[Boltzmann equation in PET-MAD, on a structure that the potential relaxed and DFT didn't] SnYRbF6 (space group P21/m, monoclinic), temperature: 300: mean lattice thermal conductivity at 300 K by the Boltzmann equation in a learned potential = 1.04 W/(m K), lattice thermal conductivity in its best direction at 300 K by the Boltzmann equation in a learned potential = 1.33 W/(m K), lattice thermal conductivity in its worst direction at 300 K by the Boltzmann equation in a learned potential = 0.72 W/(m K), ratio of the best direction's lattice thermal conductivity to the worst's at 300 K by the Boltzmann equation in a learned potential = 1.86, mean lattice thermal conductivity with one isotope of each element at 300 K by the Boltzmann equation in a learned potential = 1.04 W/(m K), mean width of the phonons, as a share of their frequency, at 300 K by the Boltzmann equation in a learned potential = 6.4 %
[PBEsol] SnK2F6 (space group Fm-3m, cubic): lowest optical phonon at the zone centre (negative if imaginary) = -71.80 cm⁻¹
[VASP (PBEsol)] 700 °C-grown Si_(1−x)Ge_x:In (x = 5%, In concentration 10^15.4 cm⁻³) (remark: in holes, at the solubility limit): log10 of the doping limit per cm³ = 16.31
[PBEsol] Zn2MgSSe2 (space group I-4m2, tetragonal): volume = 22 Å³ per atom